r2SCAN+U predicts that NiSc3O6 (P-1) has a volume of the conventional unit cell (Z = 2) of 224.2 Å³.